DFT-r2SCAN run on CuGa2Si2N5 [P2_1, No. 4] finished: cell volume (20 atoms) = 207.4 Å³
PET-OMat-S (machine-learned potential) run on wolframite-type MgWO4 [P2/c] finished: cell volume (Z = 2) = 137.4 Å³
DFT-r2SCAN run on Ni5Rh4Pt [I4_1/a, No. 88] finished: cell volume (Z = 4) = 503.6 Å³
DFT-PBEsol run on NbMo4PtAl2 [Pm] finished: cell volume = 122.2 Å³, number of atoms in the cell = 8